C69N4 in R3, #146 by r2SCAN+rVV10 => magnetic moment per atom 0.00 μB per atom